DFT results

PET-OMat-S (machine-learned potential) gives Al3InPSb3 (Pm) a conventional cell volume (16 atoms) of 466.1 Å³.

DFT (PBEsol) gives epsilon-copper(I) antimonide (Pmmn) a unit cell volume (8 atoms) of 114.5 Å³.